Computed values

Compound	Space group	System	Theory	Result
ordered HgTe0.5Se0.25S0.25	#121	hole-type charge carriers	HSE06 with spin–orbit coupling	Seebeck coefficient (1e+18 cm⁻³ doping, 900 K) -46 μV/K; Seebeck coefficient (1e+19 cm⁻³ doping, 900 K) 6 μV/K; Seebeck coefficient (1e+20 cm⁻³ doping, 900 K) 176 μV/K; Seebeck coefficient (1e+21 cm⁻³ doping, 900 K) 93 μV/K
SnZrSc2	#123	Mössbauer signal from 119Sn nuclei	r2SCAN	Sn isomer shift relative to CaSnO3 or SnO2 1.52 mm/s; quadrupole splitting ΔE_Q of Sn -0.04 mm/s; EFG V_zz (Sn) 0.52 ×10²¹ V/m²; η of the EFG at Sn 0.00
Sc3Pd2Ge4	C2/m	-	r2SCAN	bare conduction-electron plasma energy E_p 3.15 eV; lowest unscreened intraband plasma energy over electric-field directions 2.00 eV; energy of the lowest-lying plasmon 16.18 eV; fraction of incident sunlight absorbed by an opaque specimen 47 %; luminous transmittance of a 10 nm thick film 21 %; hyperbolic window width 0.00 eV
CdGeAsP	#9	hole-type charge carriers	HSE06 with spin–orbit coupling	maximum power factor divided by relaxation time at 300 K with a Seebeck coefficient magnitude of at least 100 μV/K 5.4 ×10¹⁰ W/(m K² s); maximum power factor divided by relaxation time at 600 K with a Seebeck coefficient magnitude of at least 100 μV/K 29 ×10¹⁰ W/(m K² s)
GaNiRh2	#123	-	r2SCAN	ħω_p 4.34 eV; √⟨v_F²⟩ 4.40 ×10⁵ m/s; resistivity–mean free path product (ρλ) 12.8 ×10⁻¹⁶ Ω m²; min. plasma freq. 4.10 eV; maximum plasma frequency 4.78 eV; ρ × λ (best axis) 10.3 ×10⁻¹⁶ Ω m²
SbAsO4	#15	-	r2SCAN shifted to the HSE06 gap	static refractive index n(0) 2.06; high-frequency dielectric constant 4.26; 589 nm refractive index 2.12; long-wavelength birefringence 0.181; birefringence value (Δn) at λ = 589 nm 0.201; Abbe coefficient 28
W3Nb	#225	neutral tungsten vacancy defect (next to 4 Nb and 4 W), periodic cell with 32 atoms	HISS	N(E) within ~0.4 eV of E_F 0.403 states/eV per atom
Cu2Pd5	#15	-	r2SCAN	number of 4d electrons per palladium atom in filled states 9.3; palladium 4d band centre (filled states only, Fermi level at zero) -2.54 eV; number of 3d electrons per copper atom in filled states 9.8; copper 3d band centre (filled states only, Fermi level at zero) -1.98 eV
ThTl2As2O6	#12	-	r2SCAN+rVV10	EFG V_zz (As) -25.6 ×10²¹ V/m²; η of the EFG at As 0.01; magnitude of the As quadrupole coupling constant 193 MHz; As NQR frequency ν_NQR (highest line) 96.4 MHz
C6H6ClO2PSn	#2	-	r2SCAN+rVV10	bulk/shear modulus ratio 2.24; P-wave velocity V_P 3.18 km/s; transverse speed of sound 1.68 km/s; Debye-averaged speed of sound 1.88 km/s; θ_D 244 K; κ_ph,min 0.69 W m⁻¹ K⁻¹
interface between silver and ruthenium	-	-	r2SCAN	interface energy 1.35 J m-2; ideal work of adhesion 2.40 J m-2
Lu2CS	#166	constrained to the Y2CS lattice	r2SCAN	average nearest-neighbor distance ⟨d_NN⟩ 2.598 Å; average distance from the Lu site to its 6 nearest neighbors 2.681 Å